When BaNi2HfO6 (space group C2) is calculated with r2SCAN+U, the maximum on-site magnetic moment is 1.67 μB, the saturation magnetic polarisation Js is 0.00 T and the FM stabilisation energy against the most favourable competing order is -1 meV per magnetic atom.